Computed values

Zr2Y2N3 (space group R-3m, rhombohedral); DFT-r2SCAN; specific surface energy of the easiest face in its most favourable termination: 1.19 J m-2
La6Sn3O2 (space group Cmmm); r2SCAN+rVV10; specific surface energy of the easiest face in its most favourable termination: 0.84 J m-2